Simulation summary

Within r2SCAN+U, Ni27Os2O30 (P-1) is found to have a shear modulus μ of 90 GPa and a modulus of elasticity in tension of 236 GPa.
CrMoF6 (R-3) was studied in r2SCAN+U, where its shear modulus μ equals 30.6 GPa, its modulus of elasticity in tension equals 69.8 GPa, its Poisson ratio equals 0.14, its crystallographic density Dx equals 4.23 g/cm^3, its bulk modulus −V(∂P/∂V) equals 28.3 GPa and its universal anisotropy index A^U equals 4.9.